First-principles data

crystal & symmetry & functional & result \\
\hline
KTmSnCl$_6$ & P312, #149 & r2SCAN+rVV10 & electrons per atom (filled shells, K 3p) 6.0; band centre from the valence band top (filled shells, K 3p) -12.24 eV; electrons per atom (filled shells, Tm 5d) 1.7; electrons per atom (filled shells, Sn 5s) 2.0; band centre from the valence band top (filled shells, Sn 5s) -4.18 eV; electrons per atom (filled shells, Sn 5p) 1.3 \\
C19H13CoNO5 & No. 15 & r2SCAN+rVV10 & energy above hull 227 meV/atom; cohesive energy 5.37 eV/atom; density 1.80 g/cm³ \\
Zr$_6$NiSi$_2$ & P$\bar{6}$2m, #189 & r2SCAN & electrons per atom (filled shells, Zr 4d) 3.1; band centre from the Fermi level (filled shells, Zr 4d) -1.56 eV; electrons per atom (filled shells, Ni 3d) 8.7; band centre from the Fermi level (filled shells, Ni 3d) -2.58 eV; electrons per atom (filled shells, Si 3p) 3.1; band centre from the Fermi level (filled shells, Si 3p) -2.50 eV \\
TlCrAsO$_6$ & C2, #5 & r2SCAN & sizes of spin moments (with spin-orbit coupling, Cr) 1.64 μB; net spin moment (with spin-orbit coupling) 2.00 μB per formula unit \\